Calculations on Bi$_2$Ge$_3$Te$_6$ (space group R3m, No. 160) with r2SCAN+rVV10 yield a shear modulus of 21.5 GPa, a Young's modulus of 52.8 GPa, a Poisson ratio of 0.23, a density of 6.93 g/cm³, a hydrostatic bulk modulus of 30.2 GPa and a universal anisotropy index of 1.8. Experiment gives it a density of 7.15 g/cm³ (directly measured density).
With r2SCAN+rVV10, we obtain for GaSiTe (space group R-3m) a shear modulus of 25 GPa and a Young's modulus of 60 GPa.
Calculations on Ag2Te3S (space group Cc) with r2SCAN+rVV10 yield a shear modulus of 14.7 GPa, a Young's modulus of 36.1 GPa, a Poisson ratio of 0.23, a density of 6.69 g/cm³, a hydrostatic bulk modulus of 17.4 GPa and a universal anisotropy index of 2.4.
Calculations on AgMg$_2$InSe$_4$ (space group Cm, No. 8) with r2SCAN+rVV10 yield a shear modulus of 14 GPa and a Young's modulus of 38 GPa.
Calculations on PdTi$_3$Se$_6$ (space group R$\bar{3}$, No. 148) with DFT (r2SCAN) yield a shear modulus of 30.9 GPa, a Young's modulus of 79.2 GPa, a Poisson ratio of 0.28, a density of 5.80 g/cm³, a hydrostatic bulk modulus of 59.1 GPa and a universal anisotropy index of 0.86.
With DFT (r2SCAN), we obtain for La$_3$CoIn (space group P6$_3$/mmc, No. 194) a shear modulus of 21.3 GPa, a Young's modulus of 54.7 GPa, a Poisson ratio of 0.29, a density of 6.88 g/cm³, a hydrostatic bulk modulus of 42.5 GPa and a universal anisotropy index of 0.14.
Calculations on Mn$_2$V$_3$Sb(PO$_4$)$_6$ (space group P1, No. 1) with r2SCAN+U yield a shear modulus of 53.7 GPa, a Young's modulus of 143 GPa, a Poisson ratio of 0.33, a density of 3.53 g/cm³, a hydrostatic bulk modulus of 140 GPa and a universal anisotropy index of 0.28.
With r2SCAN+rVV10, we obtain for RhTh3Te2 (space group C2/m) a shear modulus of 33 GPa and a Young's modulus of 86 GPa.
With DFT (r2SCAN), we obtain for CuV$_2$O$_6$ (space group C2/c, No. 15) a shear modulus of 31.4 GPa, a Young's modulus of 81.6 GPa, a Poisson ratio of 0.30, a density of 3.70 g/cm³, a hydrostatic bulk modulus of 63.1 GPa and a universal anisotropy index of 0.99.
With DFT (r2SCAN), we obtain for ScFeAl (space group Amm2, No. 38) a shear modulus of 69.5 GPa, a Young's modulus of 170 GPa, a Poisson ratio of 0.22, a density of 4.36 g/cm³, a hydrostatic bulk modulus of 103 GPa and a universal anisotropy index of 0.17.
With DFT (r2SCAN), we obtain for VFe$_3$ (space group Fm$\bar{3}$m, No. 225) a shear modulus of 88.9 GPa, a Young's modulus of 224 GPa, a Poisson ratio of 0.26, a density of 7.50 g/cm³, a hydrostatic bulk modulus of 154 GPa and a universal anisotropy index of 0.40.
With DFT (r2SCAN), we obtain for Ca2YZn6 (space group P6/mmm) a shear modulus of 23.7 GPa, a Young's modulus of 62.0 GPa, a Poisson ratio of 0.31, a density of 4.97 g/cm³, a hydrostatic bulk modulus of 48.9 GPa and a universal anisotropy index of 1.3.